Calculated properties

Q: What does r2SCAN+rVV10 give for Sc$_{3}$MgCa$_{3}$Te$_{8}$ (R-3m)?
A: The states at Fermi level with spin-orbit coupling is 0.28 per eV per atom.

Q: What does r2SCAN meta-GGA give for Al$_{16}$Pd$_{7}$Mg$_{6}$ (Fm-3m) (remark: metallic, and in good metals electrons carry most of the heat)?
A: The bulk over shear modulus is 2.19, the longitudinal sound speed is 6.19 km/s, the transverse sound speed is 3.30 km/s, the mean sound speed is 3.69 km/s, the Debye temperature is 432 K and the minimum lattice thermal conductivity is 1.1 W/(m K).